Compound	Symmetry	Method	Result
IrPdTi2	No. 123	r2SCAN	ρλ figure of merit along the worst transport axis 33.6 ×10⁻¹⁶ Ω m²
AgAu2Ca	No. 123	r2SCAN	ρλ figure of merit along the worst transport axis 15.9 ×10⁻¹⁶ Ω m²
BiC2GeSc4	No. 187	r2SCAN	ρλ figure of merit along the worst transport axis 151 ×10⁻¹⁶ Ω m²
ordered LaPd2Ga0.5Al1.5	No. 115	r2SCAN	ρλ figure of merit along the worst transport axis 37.6 ×10⁻¹⁶ Ω m²
GaLa12Ni5	No. 71	r2SCAN	ρλ figure of merit along the worst transport axis 32.0 ×10⁻¹⁶ Ω m²
FeSn3V12	No. 47	r2SCAN	ρλ figure of merit along the worst transport axis 21.6 ×10⁻¹⁶ Ω m²; spin polarization of the current -16 %
LaZn	No. 62	r2SCAN	ρλ figure of merit along the worst transport axis 31.1 ×10⁻¹⁶ Ω m²
Ca3Fe2Ni4	No. 12	r2SCAN	ρλ figure of merit along the worst transport axis 63.7 ×10⁻¹⁶ Ω m²
CaSc3	P-6m2	r2SCAN	ρλ figure of merit along the worst transport axis 133 ×10⁻¹⁶ Ω m²
Bi3PdSr	No. 31	r2SCAN+rVV10	ρλ figure of merit along the worst transport axis 24.9 ×10⁻¹⁶ Ω m²
CoMg3Y4	No. 123	r2SCAN	ρλ figure of merit along the worst transport axis 33.2 ×10⁻¹⁶ Ω m²; spin polarization of the current 34 %